With MACE-MPA-0 (machine-learned potential), we obtain for Au₅YAs (P4/mmm) a conventional cell volume (7 atoms) of 144.4 Å³ and a volume per atom of 20.63 Å³.
With DFT-r2SCAN, we obtain for OsK₂Rb₂O₄ (C2/m) a conventional cell volume of 360.7 Å³ and a number of atoms in the cell of 18.
Calculations on Cu₂SSe (P3m1) with BLYP yield a conventional cell volume of 241.2 Å³ and a number of formula units Z of 3.
Calculations on BiSbS3 (R3m) with DFT (LDA) yield a conventional cell volume (hexagonal axes) of 353.7 Å³ and a number of formula units Z of 3.
With PET-MAD-S 1.6 (machine-learned potential), we obtain for Zn₃LiKO₄ (Cm) a conventional cell volume of 220.2 Å³ and a number of formula units Z of 2.
With DFT-r2SCAN, we obtain for KLuS2 (R-3m) a conventional cell volume (hexagonal axes) of 296.3 Å³ and a number of atoms in the cell of 12.
With DFT-PBEsol, we obtain for Sb₂Te₃ (diantimony tritelluride) (R3̄c) a conventional cell volume (hexagonal axes, Z = 6) of 1042 Å³.
Calculations on SrMgZnN2 (I4mm) with DFT-PBEsol yield a conventional cell volume of 159.4 Å³ and a number of formula units Z of 2.
Calculations on β-sodium disulphide (P6₃/mmc) with optB86b-vdW yield a conventional cell volume (Z = 2) of 175.0 Å³ and a volume per atom of 21.88 Å³.
With DFT-r2SCAN, we obtain for In5P4As (Imm2) a conventional cell volume of 525.3 Å³ and a number of atoms in the cell of 20.
With SevenNet-l3i5 (machine-learned potential), we obtain for Al₇Cu₃Co₄ (P3m1) a conventional cell volume of 186.3 Å³, a number of atoms in the cell of 14 and a volume per atom of 13.31 Å³.
Calculations on C₆H₁₁Cl₃O₂ (P2₁/c) with optPBE-vdW yield a conventional cell volume (88 atoms) of 908.3 Å³.
Calculations on Al₂BiLaO₆ (P4₂/mcm) with DFT-PBEsol yield a conventional cell volume of 216.1 Å³ and a number of atoms in the cell of 20.
Calculations on K2FeNpO6 (Fm-3m) with r²SCAN+U yield a conventional cell volume of 532.4 Å³, a number of atoms in the cell of 40 and a volume per atom of 13.31 Å³.
Calculations on Rh₄Sb₃AsSe₄ (R3) with SevenNet-l3i5+D3(BJ) (machine-learned potential) yield a conventional cell volume (hexagonal axes, Z = 3) of 689.2 Å³.
Calculations on Rb2PoS3 (P21/c) with r²SCAN+rVV10 yield a conventional cell volume of 821.0 Å³ and a number of formula units Z of 4.
With r²SCAN+D3(BJ)-ATM, we obtain for Ga4N3As (P3m1) a conventional cell volume of 109.4 Å³, a number of atoms in the cell of 8 and a volume per atom of 13.67 Å³.
With DFT-r2SCAN, we obtain for Sc4Rh3Ir (I4/mmm) a conventional cell volume (16 atoms) of 264.8 Å³.
Calculations on Cd₅MgSr (I4̄m2) with PET-MAD-S 1.6 (machine-learned potential) yield a conventional cell volume of 330.1 Å³, a number of atoms in the cell of 14 and a volume per atom of 23.58 Å³.
Calculations on C8H17ClF2N3O2P (P-1) with r²SCAN+rVV10 yield a conventional cell volume (68 atoms) of 633.1 Å³.
Calculations on Fe₃Ti₅ (P4/mmm) with DFT-r2SCAN yield a conventional cell volume of 109.7 Å³ and a number of formula units Z of 1.
Calculations on NbTiCrO₆ (P4₂nm) with r²SCAN+U yield a conventional cell volume of 193.1 Å³ and a number of atoms in the cell of 18.
With DFT-r2SCAN, we obtain for TaHfSi (Fmmm) a conventional cell volume (24 atoms) of 409.3 Å³.
Calculations on TaAs (tantalum monoarsenide) (I4₁md) with r²SCAN+rVV10 yield a conventional cell volume of 137.6 Å³ and a number of formula units Z of 4.
With DFT-PBE, we obtain for Ge₂InTaO₆ (P4/mmm) a conventional cell volume of 135.4 Å³ and a number of atoms in the cell of 10.
Calculations on NiPdSi₂ (Pmn2₁) with PET-OMat-S (machine-learned potential) yield a conventional cell volume (8 atoms) of 109.1 Å³.
With DFT-PBEsol, we obtain for W₆TaTi₂ (C2/m) a conventional cell volume of 284.1 Å³ and a number of formula units Z of 2.
Calculations on Ga₂CuLiS₄ (I4̄2m) with DFT-HSE06 yield a conventional cell volume of 308.3 Å³ and a number of formula units Z of 2.
With DFT-r2SCAN, we obtain for Ir₃LaB₂ (P6/mmm) a conventional cell volume (Z = 1) of 83.28 Å³ and a volume per atom of 13.88 Å³.
Calculations on Co2GaB (Cmcm) with DFT-r2SCAN yield a conventional cell volume of 160.2 Å³ and a number of formula units Z of 4.
Calculations on ordered Al₀.₂₅Ga₀.₇₅P₀.₂₅As₀.₅Sb₀.₂₅ (P1) with GFN1-xTB (tight binding) yield a conventional cell volume of 192.7 Å³ and a number of atoms in the cell of 8.
Calculations on PbF₃ (Fm3̄m) with DFT-PBEsol yield a conventional cell volume (Z = 8) of 723.5 Å³ and a volume per atom of 22.61 Å³.